| Crystal | Space group | System | Method | Remark | Result |
|---|---|---|---|---|---|
| Cs2PdNiH6 | P-3m1 | - | MACE-MPA-0 (machine-learned potential) | - | elastic constant C44 3.71 GPa; Poisson's ratio (Hill average) 0.342; longitudinal speed of sound in a polycrystal 3.243 km/s; transverse speed of sound in a polycrystal 1.588 km/s; elastic Debye temperature 209.7 K |
| Hf2B3 | Cmcm | - | r2SCAN meta-GGA | - | reflectance (450 nm) 46 %; reflectance (550 nm) 46 %; reflectance (633 nm) 46 %; reflectance (650 nm) 46 % |
| Sr6MnInB6O18 | P-1, No. 2 | - | r2SCAN+U | - | effective density of valence states at 300 K 4.3e+20 per cm³; distance to the next valence band of its spin 0.85 eV; distance to the valence top of the other spin 0.85 eV |
| La4Ge2Sb | I-42d | - | r2SCAN meta-GGA | - | hydrostatic bulk modulus 50.3 GPa |
| Pb3Lu2O6 | R-3c | wavelength: 193 | HSE06 hybrid DFT | - | refractive index at 193 nm on HSE06's bands 2.40; birefringence at 193 nm on HSE06's bands 0.186 |
| β-zinc orthoarsenite | - | - | r2SCAN shifted to the HSE06 gap | - | onset of direct absorption at 1 per μm 5.17 eV; calculated onset above band gap 0.02 eV; onset of direct absorption at 10 per μm 5.42 eV; direct absorption at 589 nm 0.00 per μm; efficiency of an ideal solar cell 0.5 μm thick by direct absorption 0.0 % |
| PuSbOS2 | P21/m, No. 11 | - | r2SCAN+rVV10 | - | volume 19.7 Å³/atom |
| AlGaB2P4 | Pm, No. 6 | under biaxial strain of -2.4% in the (100) plane | DFT (PBEsol) | without LO-TO splitting | highest zone-center phonon 743 cm-1 |
| Sc2Bi2Sb2Te9 | Cm | at 4 GPa | HSE06+D3(BJ) | - | calculated smallest direct gap 0.901 eV |
| FeCo3Al2 | P4/mmm | (100) surface, ending in half a plane of FeAl2 over 3 Co | r2SCAN meta-GGA | - | moment within spheres of topmost atoms (Fe) 3.25 μB |
| Fm-3m Rh2P(100) on Pnma Sb2Se3(100) | - | - | r2SCAN+rVV10 | this method failed a lab check: work of separation | work of separation 2.82 J/m² |
| Mg10Ag3Ga3 | P-62m | - | r2SCAN meta-GGA | - | states at the Fermi level per eV per atom of its element (Ag 4d) 0.021; states at the Fermi level per eV per atom of its element (Ga 4s) 0.047; states at the Fermi level per eV per atom of its element (Ga 4p) 0.54 |
| NbCaO4 | P-1, No. 2 | p-type transport | r2SCAN with spin–orbit coupling | The holes are so heavy that they may hop rather than move in bands, which the calculation assumes | Seebeck coefficient at 900 K (doping 1e+18 per cm³) 800 μV/K; Seebeck coefficient at 900 K (doping 1e+19 per cm³) 602 μV/K; Seebeck coefficient at 900 K (doping 1e+20 per cm³) 403 μV/K; Seebeck coefficient at 900 K (doping 1e+21 per cm³) 198 μV/K |
| HoSeF | Pnma | - | rev-vdW-DF2 | 4f levels left out | calculated band gap 2.80 eV |
| half-Heusler RuHfSb | - | - | HSEsol | - | density of states within about 0.4 eV of the Fermi level 0.863 states/eV per atom |
| Cs3Ag2F9 | P-3m1 | - | r2SCAN meta-GGA | - | field gradient Vzz (Ag) 0.36 ×10²¹ V/m²; field gradient's asymmetry (Ag) 0.00 |
| Sc2SiP | Cmcm | - | r2SCAN meta-GGA | - | volume 18.6 Å³/atom |
| (112)-oriented HgCuAgSiS4 surface | I-4, No. 82 | S-terminated, with 2 S beneath, from the bulk band edges | HSE06 hybrid DFT | - | surface ionization energy 6.35 eV |
| aktashite (Hg3Cu6As4S12) | - | - | r2SCAN meta-GGA | - | elastic constant (C11) 99.7 GPa; elastic constant (C12) 46.4 GPa; elastic constant (C13) 38.3 GPa; elastic constant (C33) 105 GPa; elastic constant (C44) 21.1 GPa; elastic constant (C14) -6.4 GPa |
| NbCrSr2O6 | C2/m, No. 12 | magnetic ordering: ferromagnetic | DFT (PBEsol) | - | magnetic moment 0.30 μB/atom |
| C4H5ON2I | P-1, No. 2 | p-type transport | HSE06 with spin–orbit coupling | - | highest power factor over relaxation time (300 K) 8.0 ×10¹⁰ W/(m K² s); highest power factor over relaxation time (600 K) 15 ×10¹⁰ W/(m K² s); highest power factor over relaxation time (900 K) 17 ×10¹⁰ W/(m K² s) |
| In3AgSb2Te2 | P-4m2, No. 115 | - | r2SCAN meta-GGA | - | lattice constant a 4.608 Å; lattice constant c 13.06 Å; density 5.692 g/cm³; mean distance to the nearest neighbour 2.814 Å |
| ScCo2RhC | P4/mmm | - | r2SCAN meta-GGA | - | resistivity times mean free path along worst axis 81.4 ×10⁻¹⁶ Ω m² |
| InRb | R-3m, No. 166 | - | r2SCAN+rVV10 | - | bulk modulus 6 GPa |
| In3Cd2ZnMn | C2/m, No. 12 | - | SOGGA | - | magnetic moment 0.50 μB/atom |
| BaPdZn2 | R-3m | +2.4% biaxial strain in the (0001) plane | PET-OMAD-S (machine-learned potential) | - | lowest optical phonon at the zone centre (negative if imaginary) 57.32 cm⁻¹ |
| Rb6Si2O7 | P21/c, No. 14 | - | HSE06 hybrid DFT | - | electronic permittivity 2.52; refractive index 1.59; birefringence 0.006; reflectance below the gap 0.051; electronic polarisability 23.0 Å³ per formula unit |
| Nb3Br7Cl | P3m1, No. 156 | - | r2SCAN+rVV10 | - | exfoliation energy 16.0 meV/Å²; exfoliation energy 63 meV/atom; layer step in vacuum level 0.27 eV; layer net moment 1 μB per formula unit |
| W5TiN6 | P3m1 | - | rMS-RPBEl | - | density of states within about 0.4 eV of the Fermi level 0.576 states/eV per atom |
| stannite Ag2CdGeSe4 | I-42m | interstitial H, in the growth that favours it most | r2SCAN+rVV10 with HSE06 band edges | - | formation energy with Fermi level at valence band top (charge +1) 0.78 eV; formation energy with Fermi level at valence band top (charge 0) 1.64 eV; formation energy with Fermi level at valence band top (charge -1) 2.66 eV |
| FeCoNi3 | I4mm | (110) surface, 5.2 Å film | r2SCAN meta-GGA | - | density of states within about 0.2 eV of the Fermi level 0.840 states/eV per atom; spin polarisation near the Fermi level -64.55 %; largest spin moment on one atom 3.233 μB |
| indium monosulfide | P3m1, No. 156 | - | r2SCAN with independent particles and HSE06's gap, at 589 nm | - | birefringence at 589 nm, if that lies below the direct gap 0.079; refractive index at 589 nm, if that lies below the direct gap 3.37 |